Simulation summary

| compound | symmetry | theory | result |
|---|---|---|---|
| BiPTe2IBr | Pm, #6 | LDA | unit cell volume 186.0 Å³; number of atoms in the cell 6 |
| MnVCo4Sn6 | Immm, #71 | PBEsol | unit cell volume (Z = 2) 416.2 Å³; volume per atom 17.34 Å³ |
| Ba3Bi2Se6 | C2/m, #12 | r2SCAN+rVV10 | unit cell volume (Z = 4) 1445 Å³ |
| AuAg2Zn | P4/mmm, #123 | r2SCAN+SOC | unit cell volume 65.73 Å³; number of atoms in the cell 4 |
| LiScPtZn | F-43m, #216 | r2SCAN | unit cell volume 251.2 Å³; number of formula units Z 4 |
| Sc2InAlN4 | P2/m, #10 | LDA | unit cell volume (8 atoms) 85.03 Å³ |
| Nd2ThSi4 | Immm, #71 | r2SCAN | unit cell volume 314.3 Å³; number of formula units Z 2; volume per atom 22.45 Å³ |
| AgAuCu2In8 | P422, #89 | SevenNet-0 (machine-learned potential) | unit cell volume (12 atoms) 263.0 Å³; volume per atom 21.91 Å³ |
| GePb7 | P-43m, #215 | r2SCAN | unit cell volume (Z = 1) 314.5 Å³ |
| K2Tl3FeO4 | Ibam, #72 | PBE+U | unit cell volume 1129 Å³; number of atoms in the cell 40 |
| HgZn2S3 | P21, #4 | Stillinger-Weber (force field) | unit cell volume (12 atoms) 258.0 Å³ |
| Y2Ni2Sn | P4/mbm, #127 | SevenNet-l3i5 (machine-learned potential) | unit cell volume 201.5 Å³; number of atoms in the cell 10 |
| Y2RuO6 | C2, #5 | r2SCAN | unit cell volume (54 atoms) 697.1 Å³; volume per atom 12.91 Å³ |
| A15 V3Ga | Pm-3n, #223 | r2SCAN | unit cell volume (Z = 2) 111.6 Å³; volume per atom 13.95 Å³ |
| PtCuAl2 | I-4m2, #119 | r2SCAN+rVV10 | unit cell volume (8 atoms) 108.7 Å³ |
| FrCs2AgAt4 | Cm, #8 | r2SCAN | unit cell volume (Z = 2) 828.6 Å³; volume per atom 51.79 Å³ |
| Ta2HfW5 | P-4m2, #115 | SevenNet-l3i5 (machine-learned potential) | unit cell volume 136.6 Å³; number of formula units Z 1 |
| Ca6SnS8 | Fm-3m, #225 | PET-OMat-S (machine-learned potential) | unit cell volume (Z = 4) 1479 Å³; volume per atom 24.65 Å³ |
| ZnTe | - | PET-OMAD-S (machine-learned potential) | unit cell volume (Z = 4) 224.1 Å³; volume per atom 28.01 Å³ |
| NbRh2Al | P4/mmm, #123 | r2SCAN+rVV10 | unit cell volume (Z = 1) 57.29 Å³ |
| CsCl-type CuY | - | r2SCAN | unit cell volume 41.64 Å³; number of atoms in the cell 2 |
| TiS2 | C2/m, #12 | GFN1-xTB (tight binding) | unit cell volume 504.6 Å³; number of formula units Z 8; volume per atom 21.03 Å³ |
| TaCo2In | Fm-3m, #225 | r2SCAN | unit cell volume 230.1 Å³; number of formula units Z 4 |
| Pt16Sn15S17 | R3 | r2SCAN | unit cell volume (hexagonal axes) 2786 Å³; number of formula units Z 3 |